crystal & space group & functional & result \\
\hline
CeAc2UN4 & P2/m, monoclinic & r2SCAN & ΔE_hull 5 meV/atom; E_coh per atom 5.94 eV/atom; total DOS at the Fermi energy 0.43 per eV per atom; γ_band 8.08 mJ/(mol K²); crystallographic density Dx 10.42 g cm⁻³; heat of formation with spin-orbit effects included -1.498 eV/atom \\
Eu2YbWO6 & C2/m, monoclinic & r²SCAN+U & ΔE_hull 3 meV/atom; total DOS at the Fermi energy 1.05 per eV per atom; γ_band 24.6 mJ/(mol K²); crystallographic density Dx 9.18 g cm⁻³; density of states at the Fermi energy including spin-orbit interaction 1.41 per eV per atom \\